A (110) slab of Cs$_{2}$Pd$_{3}$S$_{4}$ (Fmmm, orthorhombic) (5.4-Å-thick slab) was studied in r²SCAN+rVV10+SOC (remark: doubtful: it includes the strain energy of another functional's geometry), where its surface energy σ equals 0.8 J m⁻².
Within DFT-r2SCAN, ZrTiCu4 (P4/mmm) is found to have an average Bader volume per Zr atom of 14.7 Å^3, an average Bader volume per Ti atom of 10.5 Å^3 and an average Bader volume per Cu atom of 15.0 Å^3.
Within DFT-HSE06, AgCuTiTe₃(401̄) (#12) (AgTe-terminated, with Te beneath, from the bulk band edges) is found to have an E$_{vac}$ − E$_{VBM}$ of 4.9 eV.
C$_{17}$H$_{13}$ClFNO$_{3}$ (P$\bar{1}$, triclinic) was studied in r²SCAN+rVV10, where its E(VB) − E(VB−1) equals 0.17 eV.
Within DFT-r2SCAN, Mg$_{5}$Zr$_{7}$ (Cm, monoclinic) is found to have a K$_{0}$ of 66 GPa.
the F$\bar{4}$3m zinc selenide (110)/Pm$\bar{3}$m Mg$_{3}$NF$_{3}$(100) interface, coincidence cell 2 was studied in r²SCAN+rVV10 with HSE06 band edges, where its barrier height for holes going from the film to the substrate equals 1.18 eV and its barrier height for electrons going from the substrate to the film equals -1.96 eV.
Within r²SCAN+rVV10, AgBSe$_{2}$ (I$\bar{4}$2d, tetragonal) is found to have a calculated smallest direct band-gap energy E$_{g}$,dir of 2.06 eV.
Ca$_{4}$Co$_{2}$N$_{4}$Sr (P4/ncc, tetragonal) was studied in DFT-r2SCAN, where its effective hole mass along the crystallographic c axis equals 46 m₀.
Within DFT-r2SCAN, Cu$_{2}$KNaTe$_{2}$ (P$\bar{3}$m1, trigonal) is found to have a calculated band gap E$_{g}$ of 1.1 eV.
Within SCAN+rVV10, C14H12F12I2N2 (P-1) (at 2 GPa) (remark: doubtful) is found to have a m$_{e}$* of 7.28 m₀.
Within r²SCAN+rVV10, CZn (P6$_{3}$/mmc, hexagonal) is found to have a principal EFG component V$_{zz}$ at the Zn site of 10.4 ×10²¹ V/m², a quadrupole asymmetry parameter for zinc of 0.00, a magnitude of C$_{Q}$(Zn) of 30.7 MHz and a highest nuclear quadrupole resonance frequency of zinc of 9.21 MHz.
A (100) slab of Cl$_{5}$K$_{2}$ORe (Pnma, orthorhombic) (top layer a half-occupied layer of Cl, then Cl) was studied in r²SCAN+rVV10, where its outward displacement of the outermost Cl atoms relative to the slab centre equals -0.11 Å.